First-principles data

According to r²SCAN+rVV10, In2ZnTe2S2 (space group #1) has a field gradient Vzz (Zn) of -1.60 ×10²¹ V/m², a field gradient's asymmetry (Zn) of 0.96, a quadrupole coupling size (Zn) of 4.71 MHz and a highest NQR line (Zn) of 1.25 MHz.
According to r²SCAN+rVV10, P63/mmc Ti2AlN(0001) on R-3m Bi2Se3(0001) (remark: this method failed a lab check: work of separation) has a work of separation of 3.01 J/m².
At the r²SCAN+rVV10 level, AuCl3 (space group #14) shows a nearest neighbours (Au–Cl) of 2.26 Å.
According to r²SCAN+U, ZrCoSbO6 (space group #102) (T/K = 600) has a lattice thermal conductivity within one 100 nm grain (a) of 3.6 W/(m K), a lattice thermal conductivity within one 100 nm grain (b) of 3.6 W/(m K) and a lattice thermal conductivity within one 100 nm grain (c) of 3.4 W/(m K).
According to r2SCAN, SrPdIn (space group Pnma) has a highest mode slope of 4.4 cm-1/GPa, a highest mode Gruneisen parameter of 1.70, a least Gruneisen parameter of modes from 50 cm-1 of 1.4 and a bulk modulus of 58 GPa.
At the r²SCAN+rVV10 level, the 119Sn Mössbauer spectrum of LaAg2SnSe4 (space group P2/m) shows an isomer shift against CaSnO3 or SnO2 (Sn) of 2.86 mm/s, a quadrupole splitting (Sn) of 0.20 mm/s, a field gradient Vzz (Sn) of -2.21 ×10²¹ V/m² and a field gradient's asymmetry (Sn) of 0.77.
At the PBEsol level, aluminum incorporated on the mercury sublattice in ZnHgSSe (space group #17) (1 of 8 replaced) shows a computed widest gap near the Fermi level of 0.261 eV and a computed gap between filled and empty levels of 0.000 eV.
According to HSE06+D3(BJ), In2Sb2TeS3Se2 (space group Pm) (remark: doubtful: the cell and its end members may not have kept one structure) has an energy of mixing from InSbS2Se and InSbTe2Se in the P21/m structure of 40.75 meV/atom.
According to r²SCAN + SOC, stannite-type SnZnCu2S4 (remark: The undoped crystal's own electrons and holes change the coefficient by 10 μV/K or more up to 10¹⁹ per cm³ at 600 K and up to 10²⁰ at 900 K, and the second set's often at heavier doping and lower temperature too. Those values, of which some even have their sign reversed, hang on the gap, and on giving electrons and holes the same relaxation time. r2SCAN usually makes a gap too narrow. HSE06 gives these bands a gap of 1.16 eV) has a undoped Seebeck coefficient with scattering by density of states (300 K) of -522 μV/K, a undoped Seebeck coefficient with scattering by density of states (600 K) of -247 μV/K and a undoped Seebeck coefficient with scattering by density of states (900 K) of -160 μV/K.
According to HSE06, C15H11BrO3S (space group #2) has a computed least direct gap of 3.92 eV and a computed band gap with spin-orbit coupling of 3.90 eV.
According to r2SCAN, BiZrHf (space group #129) has a resistivity times mean free path along worst axis of 33.2 ×10⁻¹⁶ Ω m².
According to PBEsol, Ni4CaO8 (space group #166) (uniaxial strain ε = -1.5% along [0001]) has a lowest optical phonon at the zone centre (negative if imaginary) of 141.6 cm⁻¹.